Computed values

| compound | symmetry | case | expt. | functional | result |
|---|---|---|---|---|---|
| rock-salt PbSe | Fm-3m | at 8 GPa | PbSe (Fm-3m) at ambient pressure: Young's modulus = 64.8 GPa, C12 = 19 GPa (300 K), Poisson's ratio = 0.27 (polycrystal); PbSe (clausthalite, Fm-3m) at ambient pressure: shear modulus = 25.9 GPa; PbSe (rock salt, Fm-3m) at ambient pressure: C11 = 123.7 GPa (298 K), C44 = 15.9 GPa (298 K) | DFT (PBEsol) | polycrystalline shear modulus in the Voigt-Reuss-Hill approximation 37.03 GPa; VRH Young's modulus 97.38 GPa; C11 227.6 GPa; C12 17.84 GPa; C44 15.14 GPa; Poisson's ratio (Hill) 0.315 |
| Ce₂H₂N₂Pd | I4/mmm, No. 139 | - | - | DFT (r2SCAN) | shear modulus of elasticity 41 GPa; modulus of elasticity in tension 108 GPa |
| NiMnAl2O6 | R-3 | - | - | r²SCAN+U | mass density 4.85 g/cm³; E_hull (compound itself excluded from the hull) 71 meV/atom |
| SbScTi₃ | P4/nmm, No. 129 | - | - | r²SCAN+rVV10 | mass density 5.31 g/cm³; cohesive energy 4.85 eV/atom; Fermi-level density of states 0.903 per eV per atom |
| Co₃Li₂O₈Y | R-3m, No. 166 | double counting: following, kelvin: 600 | - | PBEsol+DMFT at 600 K | magnetic-ion character at the poorer band edge in DMFT, set to 0 if gapless or if a wide band determines the gap 0.0 % |
| rock-salt CaO | Fm-3m | +2.4% biaxial strain in the (001) plane | unstrained CaO (phase not stated): electron mass = 0.5 m_e (700 K, Hall mobility) | DFT (r2SCAN) | electron effective mass m* 0.58 m0 |
| CdHgZnTe3 | Imm2 | - | - | DFT (PBEsol) | calculated energy band gap 0.21 eV |
| Fe₃Mn₃O₈ | R-3m, No. 166 | - | - | DFT (r2SCAN) | average volume per atom 10.7 A^3/atom |